First-principles data

Formula & Symmetry & System & Method & Remark & Result \\
\hline
Si2Se & Cmcm & holes & r²SCAN+SOC & The undoped crystal's own electrons and holes change the coefficient by 10 μV/K or more up to 10¹⁹ per cm³ at 300 K, up to 10²⁰ at 600 K and up to 10²⁰ at 900 K, and the second set's often at heavier doping and lower temperature too. Those values, of which some even have their sign reversed, hang on the gap, and on giving electrons and holes the same relaxation time. r2SCAN usually makes a gap too narrow. HSE06 gives these bands a gap of 0.50 eV & thermopower S with 1e+18 carriers/cm³ at 600 K -14 μV K⁻¹; thermopower S with 1e+19 carriers/cm³ at 600 K 35 μV K⁻¹; thermopower S with 1e+20 carriers/cm³ at 600 K 119 μV K⁻¹ \\
AgInTe₂(001)/InGaSb₂(001) [zincblende (100)] interface, fit 4 & - & - & r²SCAN+rVV10 with dielectric-dependent hybrid r²SCAN band edges & not checked against measurements & valence band offset E_v(AgInTe₂) − E_v(InGaSb₂) -0.34 eV; conduction band offset E_c(AgInTe₂) − E_c(InGaSb₂) 0.53 eV \\
Ag2CdSiS4 & I-42m & at 300 K & r²SCAN & - & lattice thermal conductivity along the a axis 0.72 W/m·K; lattice contribution to the b-axis thermal conductivity 0.72 W/m·K; LTC along the c-axis 0.51 W/m·K \\
Sn₃In₄O₁₂ & No. 1 & nitrogen-on-oxygen substitution, position 1a, x/a = 0.57, y/b = 0.1, z/c = 0.46 & HSE06 & further charges may be stable & transition level ε(3+/-) measured from the VBM 1.74 eV; transition level ε(3+/-) measured down from the CBM 1.01 eV \\
cristobalite-like GeSe2 & I-42d & Ge on Se's site & r²SCAN+rVV10 with HSE06 band edges & further charges may be stable & transition level ε(2+/0) measured from the VBM 0.49 eV; transition level ε(2+/0) measured down from the CBM 1.88 eV; transition level ε(0/2-) measured from the VBM 1.57 eV; transition level ε(0/2-) measured down from the CBM 0.80 eV \\
NbCrPt2 & P4/mmm & - & r²SCAN+SOC & - & orbital contribution to the Nb magnetic moment with spins oriented along the c axis -0.014 μ_B; orbital moment per Cr atom (M ∥ a) 0.027 μ_B \\
RuCrCa₂O₆ & No. 12 & - & r²SCAN+SOC & - & Cr orbital moment for magnetization along the b axis -0.028 μ_B \\
TaLaSe₃ & No. 12 & - & r²SCAN & - & average atomic basin volume of lanthanum from Bader analysis 21.3 Å^3; average atomic basin volume of tantalum from Bader analysis 14.8 Å^3; average atomic basin volume of selenium from Bader analysis 28.7 Å^3 \\
AlRu₆Si₅ & No. 71 & - & r²SCAN & - & plasma energy 5.82 eV; r.m.s. Fermi speed 10.4 ×10⁵ m/s; interconnect figure of merit ρλ 15.5 ×10⁻¹⁶ Ω m²; lowest Drude plasma frequency 5.69 eV; largest principal value of ω_p 5.89 eV; best-axis ρλ 15.2 ×10⁻¹⁶ Ω m² \\
15R-ZnS & R3m & +2.25% shear strain between [1-100] and [11-20] & r²SCAN & - & mean nearest-neighbor separation 2.330 Å; shortest bond length from Zn to its first coordination sphere 2.328 Å; longest Zn–X distance (X = first-shell neighbor) 2.338 Å \\
Ti₆TeS & No. 38 & Amm2 ordering, 0% unlike pairs & HISS+SOC & - & calculated energy band gap 0.00 eV \\
SrBiCdFeO6 & P21 & - & r²SCAN+U & - & B_0 154 GPa \\
Al₂CaSb₂O₇ & No. 155 & 600 K & r²SCAN & - & frequency at which the normalised accumulated lattice thermal conductivity reaches 50% 49 1/cm; frequency at which the normalised accumulated lattice thermal conductivity reaches 90% 154 1/cm \\
beta-Ga₂O₃ & - & complex of a native gallium interstitial and an aluminum-on-gallium substitution & HSE06 & - & binding energy of the complex (Fermi level at the host's own trapped hole's level, isolated defects minus complex) 0.11 eV; binding energy of the complex (E_F at midgap, isolated defects minus complex) 0.11 eV; binding energy of the complex (E_F at the CBM, isolated defects minus complex) -0.02 eV; binding energy of the complex (neutral pair from neutral constituents, isolated defects minus complex) -0.02 eV \\
Zn5Se4Te & R3m & - & HSE06 & - & calculated smallest direct gap 1.406 eV \\
Tl2SeO4 & Pnma & - & r²SCAN & - & calculated direct band gap deformation potential ∂E_g,dir/∂ln V 2.38 eV; bulk modulus −V(∂P/∂V) 23.5 GPa \\
CaMnAl₄SiO₂₀P₃H₅ & No. 12 & - & r²SCAN+U shifted to the HSE06 gap & - & refractive index n (λ → ∞) 1.65; high-frequency dielectric constant ε_∞ 2.71; n(589 nm) 1.66; long-wavelength refractive-index anisotropy 0.017; 589 nm birefringence 0.017; ν_d 83 \\
KFeAgF6 & C2 & (100) surface, 5.9 Å film & HSE06 & - & mean nearest-neighbor separation 1.974 Å; slab thickness between the outermost nuclei 4.914 Å; shortest interatomic distance 1.810 Å \\
TlNpNbO6 & P-31c & - & r²SCAN shifted to the HSE06 gap & - & photon energy at which the direct absorption coefficient reaches 1 μm⁻¹ 3.03 eV; calculated absorption onset relative to the band gap 0.44 eV; photon energy at which the direct absorption coefficient reaches 10 μm⁻¹ 3.65 eV; direct optical absorption coefficient α at λ = 589 nm 0.00 per μm; ideal solar cell efficiency for a 0.5 μm thick absorber with direct absorption only 3.2 % \\
InPtRhSc & No. 119 & - & MACE-MPA-0 (machine-learned potential) & - & C44 87.31 GPa; VRH Poisson's ratio 0.329; polycrystalline P-wave velocity 4.612 km/s; transverse elastic wave velocity in the polycrystal 2.331 km/s; Debye temperature Θ_D from the average sound velocity 301.1 K \\
InPbKBr₆ & No. 163 & - & HSE06 & - & calculated minimum direct energy gap 3.82 eV; calculated band gap with SOC 3.63 eV; calculated lowest direct bandgap including spin-orbit interaction 3.75 eV \\
Zn3(TeO3)2Cl2 & C2/m & - & r²SCAN+rVV10 & - & E_exf 15.9 meV/Å^2; layer exfoliation energy (ΔE_exf) 37 meV/atom; monolayer ionization energy 6.05 eV \\
YAl2Sn & P4/mmm & - & r²SCAN & - & V_zz(Sn) 16.6 ×10²¹ V/m²; quadrupole asymmetry parameter for tin 0.00 \\
V₃Pb₂O₉ & No. 1 & - & r²SCAN+U & - & 24 component of the elastic stiffness tensor in Voigt notation 1.0 GPa; 25 component of the elastic stiffness tensor in Voigt notation -0.4 GPa; 26 component of the elastic stiffness tensor in Voigt notation -1.7 GPa; 34 component of the elastic stiffness tensor in Voigt notation 9.8 GPa; 35 component of the elastic stiffness tensor in Voigt notation 2.4 GPa; 36 component of the elastic stiffness tensor in Voigt notation -6.8 GPa \\